First-principles data

Crystal	Symmetry	Theory	Result
AgSc<sub>2</sub>AsSe<sub>2</sub>	I-4m2	MS0	conventional cell volume 337.0 Å³; number of atoms in the cell 12
Sc2Cr5B2C2	Pbam	GGA-PBE	conventional cell volume 225.9 Å³; number of formula units Z 2
magnesium hafnate (MgHfO<sub>3</sub>)	R-3	PBE0	conventional cell volume (hexagonal axes) 344.7 Å³; number of atoms in the cell 30
AuGeN	P63mc	GGA-PBE	conventional cell volume 97.28 Å³; number of formula units Z 2
Sr<sub>3</sub>Zn	P4/mmm	HSE	conventional cell volume 172.2 Å³; number of formula units Z 1
TaNbPd	P4/nmm	optB88-vdW	conventional cell volume 102.7 Å³; number of atoms in the cell 6
chromium(III) chloride (CrCl<sub>3</sub>)	Pm-3m	r²SCAN	conventional cell volume (Z = 1) 81.03 Å³
ScAu<sub>4</sub>In	Cmmm	PET-OMat-S (machine-learned potential)	conventional cell volume (12 atoms) 227.4 Å³
Zr10CrSb5	I422	GGA-PBEsol	conventional cell volume (32 atoms) 672.5 Å³
Si2CO6	C2	r2SCAN+D3(BJ)	conventional cell volume (18 atoms) 183.0 Å³
RbKPb<sub>2</sub>Sb<sub>2</sub>	P3m1	PET-MAD-S 1.6 (machine-learned potential)	conventional cell volume 236.4 Å³; number of formula units Z 1
La<sub>4</sub>Cu<sub>3</sub>ReO<sub>12</sub>	Pmmn	r²SCAN	conventional cell volume (40 atoms) 603.2 Å³; volume per atom 15.08 Å³
NaEuOsH<sub>6</sub>	F-43m	r²SCAN	conventional cell volume (Z = 4) 377.6 Å³; volume per atom 10.49 Å³
Zn<sub>5</sub>S<sub>3</sub>Se<sub>2</sub>	Cm	Stillinger-Weber (force field)	conventional cell volume 421.9 Å³; number of formula units Z 2; volume per atom 21.10 Å³
TeBr2Cl2	P2/c	r2SCAN+rVV10	conventional cell volume 319.2 Å³; number of formula units Z 2; volume per atom 31.92 Å³
LuFeAl	Amm2	r²SCAN	conventional cell volume 416.9 Å³; number of atoms in the cell 24; volume per atom 17.37 Å³
TiIr	Cmmm	GAM	conventional cell volume 119.4 Å³; number of atoms in the cell 8
BaPtAs<sub>2</sub>	Cmcm	GGA-PBEsol	conventional cell volume 364.6 Å³; number of atoms in the cell 16
LuHf<sub>3</sub>C<sub>4</sub>	Cmmm	r²SCAN	conventional cell volume (Z = 2) 206.1 Å³
Mo	Fm-3m	r²SCAN	conventional cell volume (4 atoms) 63.63 Å³; volume per atom 15.91 Å³
Ba<sub>2</sub>DyBiO<sub>6</sub>	Fm-3m	PET-OMat-S (machine-learned potential)	conventional cell volume (Z = 4) 661.3 Å³
HfZrB<sub>2</sub>	P4/mmm	GGA-PBEsol	conventional cell volume 56.25 Å³; number of formula units Z 1; volume per atom 14.06 Å³
RbKH2I4	I222	MACE-MPA-0 (machine-learned potential)	conventional cell volume 608.4 Å³; number of atoms in the cell 16
B<sub>2</sub>NAs	Pmn2<sub>1</sub>	HSE	conventional cell volume (Z = 2) 75.26 Å³